First-principles data

We ran SG4 on HfNb4 (C2/m) and found that its unit-cell volume (10 atoms) is 182.3 Å³ and its volume per atom is 18.23 Å³.
When ordered GeSe0.8Te0.2 (C2/m) is calculated with LDA, the unit cell volume (20 atoms) is 449.1 Å³.
We ran HSE12s on Ti3N2O (C2/m) and found that its cell volume V is 224.9 Å³, its number of atoms in the cell is 24 and its volume per atom is 9.372 Å³.
When AgLu2La (P4mm) is calculated with optPBE-vdW, the unit cell volume is 113.9 Å³ and the number of formula units Z is 1.
When SnZn2Sc2 (P4/mbm) is calculated with GGA-PBEsol, the unit cell volume is 189.9 Å³ and the number of formula units Z is 2.
We ran r²SCAN on VRbCl6 (C2/m) and found that its unit cell volume is 469.2 Å³ and its number of atoms in the cell is 16.
When IrMg3O6 (R-3) is calculated with r²SCAN, the unit cell volume (hexagonal axes, 60 atoms) is 649.2 Å³.
We ran GGA-PBEsol on Ga5AlN6 (P3m1) and found that its cell volume (Z = 1) is 134.6 Å³ and its volume per atom is 11.21 Å³.
We ran optB88-vdW on ZrAuAl2 (P4/mmm) and found that its conventional cell volume (4 atoms) is 71.30 Å³ and its volume per atom is 17.83 Å³.
When PbNiF6 (R-3) is calculated with r²SCAN, the unit-cell volume (hexagonal axes, Z = 3) is 320.4 Å³ and the volume per atom is 13.35 Å³.
When Pd9Au2Hg2InSb2 (Amm2) is calculated with r²SCAN, the unit cell volume (32 atoms) is 569.6 Å³.
When Bi2Te3-type In2Te3 (R-3m) is calculated with vdW-DF-C09, the unit cell volume (hexagonal axes) is 459.7 Å³ and the number of atoms in the cell is 15.